Calculated properties

formula & symmetry & method & result \\
\hline
hcp argon & P6$_3$/mmc & r²SCAN+rVV10 & NN Ar–Ar separation 3.67 Å \\
Pa$_2$RbBr$_{11}$ & I4/mcm & r²SCAN+rVV10 & shortest Pa–Br bond length 2.62 Å; shortest Rb–Br bond length 3.58 Å \\
Zr$_5$Sb$_3$ & Pnma & r²SCAN & shortest Zr–Sb bond length 2.83 Å \\
Co$_2$VScSb$_2$ & Pmn2$_1$ & r²SCAN & shortest V–Co bond length 2.26 Å; shortest Co–Sb bond length 2.45 Å; shortest Sc–Co bond length 2.60 Å \\